{"formula": "MnNi", "sg": "P4/mmm", "xc": "OFR2", "spin moment at the Mn site [Bohr magnetons]": 3.17, "spin moment at the Ni site [Bohr magnetons]": 0.00, "observed": "MnNi (CuAu (L1_0) type, P4/mmm): ordered moment = 4 μB (for Mn, 77 K, neutron diffraction)"}